{"formula": "InAuPd₂", "sg": "P4/mmm", "xc": "PBEsol", "volume of the unit cell [Å³]": 65.26, "number of formula units Z": 1, "volume per atom [Å³]": 16.32}
{"formula": "IrTi₂Se₆", "sg": "C2/m", "xc": "r2SCAN+rVV10", "unit cell volume [Å³]": 390.8, "number of formula units Z": 2}
{"formula": "Sn₂Ru₂LaCa", "sg": "P4mm", "xc": "LDA", "conventional cell volume [Å³]": 138.7, "number of atoms in the cell": 6, "volume per atom [Å³]": 23.12}
{"formula": "Al₄Se₃Te₃", "sg": "P2/m", "xc": "PBE+D3(BJ)", "volume of the conventional unit cell [Å³]": 236.6, "number of formula units Z": 1}
{"formula": "IrCoBi₂Se₂", "sg": "P2₁", "xc": "r2SCAN+rVV10", "cell volume V (Z = 2) [Å³]": 240.4}
{"formula": "Y₃Si", "sg": "Pm3̄m", "xc": "PBEsol", "unit cell volume (Z = 1) [Å³]": 96.32}
{"formula": "Al₂KPSe₂", "sg": "P4̄m2", "xc": "r²SCAN", "unit cell volume (6 atoms) [Å³]": 145.7}
{"formula": "germanium telluride", "sg": "P6₃/mmc", "xc": "PBEsol", "unit cell volume (Z = 2) [Å³]": 105.0}
{"formula": "Nb2C", "sg": "Pnma", "xc": "PET-OMAD-S (machine-learned potential)", "unit-cell volume [Å³]": 165.3, "number of atoms in the cell": 12}
{"formula": "lanthanum yttrium oxide", "sg": "P6̄m2", "xc": "r²SCAN", "volume of the unit cell (5 atoms) [Å³]": 103.2, "volume per atom [Å³]": 20.65}
{"formula": "Lu4ScGa5", "sg": "P4/mmm", "xc": "r²SCAN", "unit cell volume (Z = 1) [Å³]": 204.4}
{"formula": "CdPb₂O₂ICl", "sg": "Cm", "xc": "r2SCAN+rVV10", "unit cell volume [Å³]": 330.7, "number of formula units Z": 2}